crystal; space group; system; functional; remark; result
K3Ge(OH)S3·H2O; P-1, triclinic; vacant O site (VO), site 2i at 0.46 0.51 0.21; HSE06; further charges may be stable; "transition level above valence band (+2/0) 1.28 eV; transition level below conduction band (+2/0) 2.99 eV"
Rb2TbScTe4; P2/m; Tb vacancy; HSE06; 4f levels left out; "transition level above valence band (-1/-3) 0.87 eV; transition level below conduction band (-1/-3) 0.84 eV"
wurtzite GaN; -; S-on-N substitution complexed with a vacant N site (SN–VN); r2SCAN; "S_N–v_N(+4) may not be converged; at or just beyond a band edge in HSE06"; transition level above valence band (+4/+2) -0.63 eV
Bi2Si2O7; C2/m; N on O's site, site 8j at 0.25 0.15 0.25; r2SCAN with HSE06 band edges; further charges may be stable; "transition level above valence band (0/-1) 0.99 eV; transition level below conduction band (0/-1) 2.49 eV"
celestine (SrSO4); Pnma; F on O's site, site 4c at 0.2 0.25 0.54; r2SCAN with HSE06 band edges; -; "transition level above valence band (0/-1) 3.60 eV; transition level below conduction band (0/-1) 4.50 eV"
Sc2TeO6; P42/mnm, tetragonal; Mg-on-Sc substitution (MgSc); r2SCAN with HSE06 band edges; further charges may be stable; "transition level above valence band (0/-1) 0.81 eV; transition level below conduction band (0/-1) 3.54 eV"
HfZr3O8; P1, triclinic; N-on-O substitution (NO), site 1a at 0.34 0.36 0.4; r2SCAN with HSE06 band edges; further charges may be stable; "transition level above valence band (+3/+2) 1.48 eV; transition level below conduction band (+3/+2) 4.06 eV; transition level above valence band (+2/+1) 1.64 eV; transition level below conduction band (+2/+1) 3.90 eV; transition level above valence band (+1/0) 1.67 eV; transition level below conduction band (+1/0) 3.87 eV"
baddeleyite-type HfO2; -; Ba-on-Hf substitution complexed with a Sc-on-Hf substitution (BaHf–ScHf); r2SCAN; the host may rearrange around Ba_Hf–Sc_Hf(-1); transition level above valence band (-1/-3) 1.31 eV
Ga(IO3)3; P63; O vacancy, site 6c at 0.05 0.22 0.89; r2SCAN with HSE06 band edges; further charges may be stable; "transition level above valence band (+2/0) 1.72 eV; transition level below conduction band (+2/0) 3.19 eV"
IrSbTe; P213, cubic; N-on-Te substitution (NTe); r2SCAN with HSE06 band edges; further charges may be stable; "transition level above valence band (+3/+1) 0.19 eV; transition level below conduction band (+3/+1) 1.07 eV; transition level above valence band (+1/0) 0.24 eV; transition level below conduction band (+1/0) 1.02 eV; transition level above valence band (0/-1) 0.59 eV; transition level below conduction band (0/-1) 0.67 eV"
melt-quenched amorphous Si0.4N0.4O0.2; -; C-on-Si substitution (CSi), mean over sites; HSE06; "this method failed its lab check in oxides; a learned potential made the glass"; "transition level above valence band (0/-1) 3.50 eV; transition level below conduction band (0/-1) 1.18 eV; transition level above valence band (-1/-2) 2.72 eV; transition level below conduction band (-1/-2) 1.97 eV; transition level above valence band (0/-2) 3.11 eV; transition level below conduction band (0/-2) 1.58 eV"
sapphire (Al2O3); -; La-on-Al substitution complexed with a Zn-on-Al substitution (LaAl–ZnAl); r2SCAN; the host may rearrange around La_Al–Zn_Al(+2); transition level above valence band (+2/+1) -0.14 eV